Computed values

When Al3BaGa (I4mm) is calculated with r²SCAN, the energy above hull is 0.0 meV/atom, the cohesive energy is 3.49 eV/atom, the states at Fermi level is 0.24 per eV per atom, the unenhanced Sommerfeld coefficient is 2.80 mJ/(mol K²) and the density is 4.16 g/cm³.
We ran r²SCAN on CaNiSn (P4/nmm) and found that its energy above hull is 14 meV/atom, its cohesive energy is 3.82 eV/atom, its states at Fermi level is 0.72 per eV per atom, its unenhanced Sommerfeld coefficient is 5.07 mJ/(mol K²), its density is 5.37 g/cm³ and its formation energy with spin-orbit coupling is -0.489 eV/atom.
We ran r²SCAN on La2Pd3RhSn2 (P3m1) and found that its energy above hull is 37 meV/atom, its cohesive energy is 4.86 eV/atom, its states at Fermi level is 0.62 per eV per atom, its unenhanced Sommerfeld coefficient is 11.68 mJ/(mol K²), its density is 8.88 g/cm³ and its formation energy with spin-orbit coupling is -0.846 eV/atom.
We ran r²SCAN on Ru2Ta3V (Cmmm) and found that its energy above hull is 0.0 meV/atom, its cohesive energy is 7.25 eV/atom, its states at Fermi level is 0.45 per eV per atom, its unenhanced Sommerfeld coefficient is 6.42 mJ/(mol K²), its density is 14.15 g/cm³ and its formation energy with spin-orbit coupling is -0.402 eV/atom.
When Ag4Ba5Sr (C2/m) is calculated with r²SCAN, the energy above hull is 54 meV/atom, the cohesive energy is 2.51 eV/atom, the states at Fermi level is 0.65 per eV per atom, the unenhanced Sommerfeld coefficient is 15.2 mJ/(mol K²) and the density is 5.06 g/cm³.
When Ag2Br9NiRb3 (P-3m1) is calculated with r2SCAN+U+rVV10, the energy above hull is 34 meV/atom, the states at Fermi level is 0.24 per eV per atom, the unenhanced Sommerfeld coefficient is 8.7 mJ/(mol K²) and the density is 4.74 g/cm³.
We ran r2SCAN+U on Ni3O6Pt (P21/c) and found that its energy above hull is 102 meV/atom, its states at Fermi level is 0.31 per eV per atom, its unenhanced Sommerfeld coefficient is 7.3 mJ/(mol K²), its density is 7.85 g/cm³ and its formation energy with spin-orbit coupling is -0.875 eV/atom.
We ran r²SCAN on Al4GeLa2Pd3 (P-4m2) and found that its energy above hull is 82 meV/atom, its cohesive energy is 4.66 eV/atom, its states at Fermi level is 0.59 per eV per atom, its unenhanced Sommerfeld coefficient is 13.8 mJ/(mol K²) and its density is 6.50 g/cm³.
When La3Au2Ga9 (Immm) is calculated with r²SCAN, the energy above hull is 82 meV/atom, the cohesive energy is 3.79 eV/atom, the states at Fermi level is 0.37 per eV per atom, the unenhanced Sommerfeld coefficient is 12.2 mJ/(mol K²), the density is 8.32 g/cm³ and the formation energy with spin-orbit coupling is -0.640 eV/atom.
We ran r²SCAN on AlGa2Zr2 (P4/mbm) and found that its energy above hull is 39 meV/atom, its cohesive energy is 4.77 eV/atom, its states at Fermi level is 0.31 per eV per atom, its unenhanced Sommerfeld coefficient is 3.70 mJ/(mol K²) and its density is 6.34 g/cm³.
When PtZn5 (P-62m) is calculated with r²SCAN, the energy above hull is 31 meV/atom, the cohesive energy is 2.47 eV/atom, the states at Fermi level is 0.24 per eV per atom, the unenhanced Sommerfeld coefficient is 3.42 mJ/(mol K²), the density is 10.34 g/cm³ and the formation energy with spin-orbit coupling is -0.282 eV/atom.
When Cu4IrZr5 (P4/mmm) is calculated with r²SCAN, the energy above hull is 80 meV/atom, the cohesive energy is 5.39 eV/atom, the states at Fermi level is 0.62 per eV per atom, the unenhanced Sommerfeld coefficient is 14.6 mJ/(mol K²), the density is 8.59 g/cm³ and the formation energy with spin-orbit coupling is -0.273 eV/atom.